DFT results

Q: What does DFT (r2SCAN) give for MgIr6Al5 [Immm]?
A: The volume of the conventional unit cell (Z = 2) is 324.7 Å³.

Q: What does r2SCAN+D3(BJ)-ATM give for AlB2-type TiB2 [P6/mmm]?
A: The volume of the conventional unit cell (Z = 1) is 25.32 Å³.

Q: What does DFT (r2SCAN) give for orthorhombic Cs2LiLa(BO3)2 [No. 57]?
A: The volume of the conventional unit cell (48 atoms) is 765.6 Å³.

Q: What does r2SCAN+U give for monoclinic Na3Cu2FeO6 [No. 12]?
A: The volume of the conventional unit cell is 259.2 Å³, the number of atoms in the cell is 24 and the volume per atom is 10.80 Å³.

Q: What does DFT (PBE) give for orthorhombic ZrTaSi2 [No. 25]?
A: The volume of the conventional unit cell is 67.92 Å³ and the number of atoms in the cell is 4.

Q: What does r2SCANh give for monoclinic BaCu6O4 [No. 14]?
A: The volume of the conventional unit cell is 640.2 Å³ and the number of formula units Z is 4.

Task: estimate the DFT (PBEsol) result for In4Ga3P3As4 [R3m].
Answer: volume of the conventional unit cell (hexagonal axes) 1034 Å³ and number of formula units Z 3

Task: estimate the DFT (r2SCAN) result for orthorhombic Ga2Al2PAs3 [No. 42].
Answer: volume of the conventional unit cell 710.1 Å³ and number of formula units Z 4

Q: What does DFT (r2SCAN) give for Rb4HI3 [Cmmm]?
A: The volume of the conventional unit cell is 738.5 Å³ and the number of atoms in the cell is 16.

Task: estimate the WC result for monoclinic KSiH3 [No. 11].
Answer: volume of the conventional unit cell (Z = 2) 150.2 Å³

Task: estimate the DFT (r2SCAN) result for tetragonal BaZnPF [No. 129].
Answer: volume of the conventional unit cell 162.8 Å³, number of atoms in the cell 8 and volume per atom 20.35 Å³

Task: estimate the WC result for Ba2ZrSnO6 [P4/mmm].
Answer: volume of the conventional unit cell 144.9 Å³, number of formula units Z 1 and volume per atom 14.49 Å³

Q: What does DFT (r2SCAN) give for La2NiAs2 [P63/mmc]?
A: The volume of the conventional unit cell is 240.6 Å³ and the number of formula units Z is 2.

Q: What does PET-OMAD-S (machine-learned potential) give for antifluorite Mg2C?
A: The volume of the conventional unit cell is 160.0 Å³, the number of atoms in the cell is 12 and the volume per atom is 13.33 Å³.

Q: What does SevenNet-0 (machine-learned potential) give for rhombohedral Ga2PSb [No. 160]?
A: The volume of the conventional unit cell (hexagonal axes) is 598.3 Å³, the number of formula units Z is 6 and the volume per atom is 24.93 Å³.

Q: What does N12 give for PtPd3Ge2 [P-6m2]?
A: The volume of the conventional unit cell is 88.77 Å³ and the number of atoms in the cell is 6.

Q: What does DFT (PBE) give for tetragonal LaOBr [No. 129]?
A: The volume of the conventional unit cell (Z = 2) is 148.0 Å³.

Q: What does DFT (r2SCAN) give for YAgZn4 [F-43m]?
A: The volume of the conventional unit cell (Z = 4) is 410.4 Å³.

Task: estimate the hybrid DFT (HSE06) result for tetragonal MgCo2P2 [No. 139].
Answer: volume of the conventional unit cell 122.8 Å³ and number of atoms in the cell 10

Task: estimate the DFT (PBEsol) result for tetragonal HfWTe8 [No. 89].
Answer: volume of the conventional unit cell (10 atoms) 286.0 Å³

Task: estimate the DFT (r2SCAN) result for orthorhombic K2BC3N3 [No. 43].
Answer: volume of the conventional unit cell (72 atoms) 1279 Å³

Task: estimate the DFT (r2SCAN) result for orthorhombic GaAlNP [No. 25].
Answer: volume of the conventional unit cell (Z = 1) 60.50 Å³

Q: What does r2SCAN+D3(BJ)-ATM give for tetragonal Zn2SSe [No. 115]?
A: The volume of the conventional unit cell is 83.46 Å³, the number of atoms in the cell is 4 and the volume per atom is 20.87 Å³.

Task: estimate the PET-MAD-S 1.6 (machine-learned potential) result for Lu2PdPtSi2 [Pc].
Answer: volume of the conventional unit cell (Z = 2) 227.3 Å³ and volume per atom 18.95 Å³

Task: estimate the DFT (PBEsol) result for monoclinic Rb2AuCuTe2 [No. 12].
Answer: volume of the conventional unit cell 456.1 Å³, number of formula units Z 2 and volume per atom 38.00 Å³

Q: What does DFT (r2SCAN) give for orthorhombic Ba2CuO3 [No. 71]?
A: The volume of the conventional unit cell (Z = 2) is 204.3 Å³.

Task: estimate the optB88-vdW result for Cd3HgZn2Te6 [P3m1].
Answer: volume of the conventional unit cell (Z = 1) 410.5 Å³

Q: What does DFT (r2SCAN) give for tetragonal Mo2Fe [No. 140]?
A: The volume of the conventional unit cell is 169.3 Å³ and the number of atoms in the cell is 12.

Task: estimate the DFT (r2SCAN) result for orthorhombic NbRuAs [No. 62].
Answer: volume of the conventional unit cell 183.7 Å³ and number of formula units Z 4

Task: estimate the PET-OMAD-S (machine-learned potential) result for AlV2Re [Fm-3m].
Answer: volume of the conventional unit cell 217.3 Å³, number of formula units Z 4 and volume per atom 13.58 Å³

Q: What does DFT (r2SCAN) give for orthorhombic Sc2SiTe [No. 63]?
A: The volume of the conventional unit cell is 353.8 Å³ and the number of formula units Z is 4.

Task: estimate the r2SCAN+rVV10 result for C8H16N4O5 [P21].
Answer: volume of the conventional unit cell 533.9 Å³ and number of atoms in the cell 66